First-principles data

| compound | symmetry | functional | remark | result |
|---|---|---|---|---|
| MoZn4In7Sn4P16 | P-4 | r²SCAN | - | magnetic moment 0.00 μB/formula unit |
| Bi<sub>2</sub>O<sub>3</sub> | P-3m1 | r2SCAN+rVV10 | - | total spin moment 0.00 μB per formula unit |
| Co2Pt3Mn4 | C2/m | PBEsol | another spin order may be lower | magnetic moment 15.70 μB/formula unit |
| Be4SiN4 | P2/m | r²SCAN | - | net magnetic moment 0.00 μB/formula unit |